{"formula": "Be8Al8MoSi7N24", "sg": "#1", "xc": "DFT-r2SCAN", "conventional cell volume [Å³]": 440.6, "number of formula units Z": 1}
{"formula": "Mo2AlRh", "sg": "#65", "xc": "DFT-PBEsol", "unit cell volume (Z = 2) [Å³]": 116.3}
{"formula": "rutile palladium(II) fluoride", "xc": "DFT-HSE06", "volume of the conventional unit cell [Å³]": 85.26, "number of formula units Z": 2}
{"formula": "Ga3Al2Sb5", "sg": "#5", "xc": "DFT-r2SCAN", "unit cell volume [Å³]": 581.9, "number of formula units Z": 2, "volume per atom [Å³]": 29.10}
{"formula": "TaTi3C4", "sg": "#221", "xc": "SevenNet-0 (machine-learned potential)", "unit cell volume [Å³]": 83.80, "number of formula units Z": 1, "volume per atom [Å³]": 10.48}
{"formula": "Li2CaI4", "sg": "#31", "xc": "r2SCAN+rVV10", "unit cell volume (Z = 2) [Å³]": 499.9, "volume per atom [Å³]": 35.71}
{"formula": "Ca5Sb2O2", "sg": "P4/mmm", "xc": "r2SCAN+rVV10", "unit cell volume (Z = 1) [Å³]": 208.2}
{"formula": "Hf2Sn3O10", "sg": "#12", "xc": "DFT-r2SCAN", "conventional cell volume (30 atoms) [Å³]": 366.0}
{"formula": "Ge3As4", "sg": "#159", "xc": "DFT-r2SCAN", "volume of the conventional unit cell (28 atoms) [Å³]": 702.0}
{"formula": "V2WP3", "sg": "#190", "xc": "DFT-PBEsol", "volume of the unit cell (Z = 2) [Å³]": 161.1}
{"formula": "TiNiAl6", "sg": "C2/m", "xc": "EAM (force field)", "remark": "doubtful: it relaxed to a cell whose proportions differ from the given one's by over 8%", "conventional cell volume (Z = 2) [Å³]": 259.2}
{"formula": "CsRbNa2Zn2S4", "sg": "#5", "xc": "DFT-r2SCAN", "unit cell volume [Å³]": 517.1, "number of formula units Z": 2}
{"formula": "2H-SnS2", "sg": "P-3m1", "xc": "DFT (LDA)", "unit-cell volume (3 atoms) [Å³]": 65.24}
{"formula": "Rh6CoNiAl8", "sg": "#139", "xc": "PET-MAD-S 1.6 (machine-learned potential)", "unit cell volume (32 atoms) [Å³]": 411.6}
{"formula": "Ga5AlN2Sb4", "sg": "P3m1", "xc": "DFT-PBEsol", "unit cell volume (12 atoms) [Å³]": 271.9}
{"formula": "Yb2Pb", "sg": "#194", "xc": "DFT-r2SCAN", "volume of the unit cell (Z = 2) [Å³]": 174.5}
{"formula": "NaHf4C18S8", "sg": "#156", "xc": "r2SCAN+rVV10", "cell volume (31 atoms) [Å³]": 481.4, "volume per atom [Å³]": 15.53}
{"formula": "Ti2Al", "sg": "#62", "xc": "DFT-PBEsol", "conventional cell volume (Z = 4) [Å³]": 194.2, "volume per atom [Å³]": 16.18}
{"formula": "NaN3 (sodium azide)", "sg": "#140", "xc": "DFT-PBEsol", "unit-cell volume (Z = 4) [Å³]": 199.8, "volume per atom [Å³]": 12.49}
{"formula": "AlVO4", "sg": "C2/m", "xc": "DFT-r2SCAN", "volume of the unit cell (24 atoms) [Å³]": 375.8}
{"formula": "Hf9Zn7", "sg": "#221", "xc": "DFT-r2SCAN", "conventional cell volume [Å³]": 291.8, "number of atoms in the cell": 16, "volume per atom [Å³]": 18.24}
{"formula": "CaAgSb", "sg": "#186", "xc": "PBEsol+D3(BJ)", "volume of the unit cell (Z = 2) [Å³]": 136.1, "volume per atom [Å³]": 22.69}
{"formula": "MgZn3O4", "sg": "P3m1", "xc": "PET-OMat-S+D3(BJ) (machine-learned potential)", "volume of the conventional unit cell (8 atoms) [Å³]": 96.62, "volume per atom [Å³]": 12.08}
{"formula": "TaAs2 (tantalum diarsenide)", "sg": "#180", "xc": "DFT (LDA)", "cell volume V (Z = 3) [Å³]": 145.7}
{"formula": "ordered Ga0.8Al0.2As0.4P0.4Sb0.2", "sg": "#8", "xc": "DFT-PBEsol", "unit cell volume [Å³]": 453.9, "number of atoms in the cell": 20, "volume per atom [Å³]": 22.69}
{"formula": "BaCu2MnO6", "sg": "R-3", "xc": "r2SCAN+U", "cell volume (hexagonal axes, 30 atoms) [Å³]": 408.0}
{"formula": "Y2Sn", "sg": "#62", "xc": "DFT-r2SCAN", "cell volume V (Z = 4) [Å³]": 340.2, "volume per atom [Å³]": 28.35}
{"formula": "TaWIrPt5", "sg": "Amm2", "xc": "SG4", "volume of the unit cell [Å³]": 241.2, "number of formula units Z": 2, "volume per atom [Å³]": 15.07}
{"formula": "TaNb3As2Sb2", "sg": "Cm", "xc": "DFT-PBEsol", "cell volume [Å³]": 301.9, "number of formula units Z": 2}
{"formula": "CaCd2ZnO4", "sg": "#6", "xc": "DFT (LDA)", "cell volume (Z = 1) [Å³]": 117.7}
{"formula": "MgGa2Te3Se", "sg": "#1", "xc": "DFT-PBEsol", "volume of the conventional unit cell [Å³]": 208.8, "number of formula units Z": 1}
{"formula": "L12 ScPt3", "sg": "#221", "xc": "rVV10", "cell volume V [Å³]": 66.20, "number of formula units Z": 1}